## In2SnS (I-42d)
WC results
remark: doubtful: it includes the strain energy of another functional's geometry
enthalpy of formation: -0.18 eV/atom

## Al4TiC4 (P-3m1)
r2SCAN results
enthalpy of formation: -0.34 eV/atom

## GaAu3Ag (P21/m)
r2SCAN results
enthalpy of formation: -0.06 eV/atom

## YAgSe2 (P-421m)
WC results
remark: doubtful: it includes the strain energy of another functional's geometry
enthalpy of formation: -1.23 eV/atom

## La4TeSe3S2 (Pm)
rVV10 results
enthalpy of formation: -1.88 eV/atom

## In4Bi2Se9 (P-3c1)
HSE06 results
enthalpy of formation: -0.48 eV/atom

## Tl6SeI4 (P4/mnc)
PBE+D3 results
enthalpy of formation: -0.57 eV/atom
measured: formation enthalpy = -609.7 kJ/mol (298 K, EMF)

## Pt4Ca3Ge4 (Immm)
r2SCAN results
enthalpy of formation: -0.84 eV/atom

## GaZnEr (P63/mmc)
r2SCAN results
enthalpy of formation: -0.64 eV/atom

## CdPdCa (Pnma)
r2SCAN results
enthalpy of formation: -0.63 eV/atom

## Pt7Ni4Co (P-1)
r2SCAN results
enthalpy of formation: -0.09 eV/atom

## SrAuAl (Pnma)
r2SCAN results
enthalpy of formation: -0.66 eV/atom

## ScPb2BiO6 (P21/c)
LDA results
remark: doubtful: it includes the strain energy of another functional's geometry
enthalpy of formation: -1.76 eV/atom

## PbSiGe2 (Pmm2)
PBEsol results
enthalpy of formation: 0.24 eV/atom

## Ag2CsI2Cl (Cmcm)
r2SCAN+rVV10 results
enthalpy of formation: -0.91 eV/atom

## CsSbH2Br8 (P-1)
r2SCAN+rVV10 results
enthalpy of formation: -0.68 eV/atom